DFT results

Q: What does r2SCAN+rVV10 give for monoclinic C12H12N4 [C2/c]?
A: The formation energy from the elements is 0.0 eV atom⁻¹.

Q: What does r2SCAN give for the (100) face of orthorhombic SrAg4Ge2 [Cmmm] (t_film = 8.8 Å) (remark: doubtful)?
A: The DOS within ~0.2 eV of EF is 0.370 states/eV per atom.

Q: What does r2SCAN give for monoclinic La2PdSi2 [C2/m]?
A: The K0 is 73 GPa.

Q: What does r2SCAN with the gap of HSE06, with independent particles give for monoclinic Mg3WO6 [P21/c]?
A: The imaginary refractive index k of the film at 365 nm is 0.00 and the film refractive index at 365 nm is 2.25.

Q: What does r2SCAN+rVV10 give for monoclinic Tb(OH)2Cl [P21/m]?
A: The average second-order on-site IFC of Tb atoms is 223 N/m, the average second-order on-site IFC of O atoms is 388 N/m, the average second-order on-site IFC of H atoms is 278 N/m and the average second-order on-site IFC of Cl atoms is 65 N/m.

Q: What does r2SCAN+rVV10 give for Bi2Se3O10(100) [C2/c] grown on ZnS(110) [F-43m]?
A: The ideal work of separation is 0.362 J/m², the minimum distance across the interface d_min is 2.08 Å and the interface dipole potential step ΔV is 0.353 eV.

Q: What does r2SCAN give for monoclinic Sr2PdHfO6 [P21/c]?
A: The r²SCAN energy gap without spin-orbit interaction is 1.70 eV.

Task: estimate the r2SCAN + spin-orbit coupling result for monoclinic K2HAsO4·6H2O [Cc].
Answer: hole-band spin splitting 0.00 meV and SOC-induced conduction-band spin splitting 0.00 meV